Simulation summary

According to vdW-DF2, Si₈P₇N (space group Cm, No. 8) (remark: doubtful: the cell and its end members may not have kept one structure) has an energy of mixing ΔE_mix (reference states: SiN and SiP, both in space group Pnnm) of 75.16 meV/atom.